DFT results

I41md NbP(103) on Fd-3m C(100) | r2SCAN+rVV10 (remark: this method failed a lab check: work of separation) | separation work: 2.80 J m-2
hexagonal MoS$_2$ (0001) with a LaSF (001) overlayer | r2SCAN+rVV10 | separation work: 0.297 J m-2 | smallest cross-interface atomic separation: 3.43 angstrom | interface dipole potential step ΔV: -0.0960 eV
Cu (111) with a bcc W (111) overlayer | r2SCAN+rVV10 | separation work: 3.80 J m-2 | smallest cross-interface atomic separation: 2.39 angstrom | contact potential difference: -0.646 eV
hexagonal BN (0001) with a Pd$_3$S (001) overlayer | r2SCAN+rVV10 (remark: this method failed a lab check: work of separation) | separation work: 0.74 J m-2
MgSe$_2$ (110) with a ZrSe$_3$ (001) overlayer | r2SCAN+rVV10 | separation work: 0.30 J m-2 | smallest cross-interface atomic separation: 3.17 angstrom | interface dipole potential step ΔV: -0.31 eV
SrN$_2$O$_6$ (100) with a KMgF$_3$ (100) overlayer | r2SCAN+rVV10 | separation work: 0.409 J m-2 | smallest cross-interface atomic separation: 2.08 angstrom | interface dipole potential step ΔV: -1.30 eV
SiGe (110) with a Sr$_3$GeO (100) overlayer | r2SCAN+rVV10 | separation work: 1.37 J m-2 | smallest cross-interface atomic separation: 3.20 angstrom
Mg$_3$NF$_3$ (100) with a BaNbO$_3$ (100) overlayer | r2SCAN+rVV10 (remark: this method failed a lab check: work of separation) | separation work: 3.02 J m-2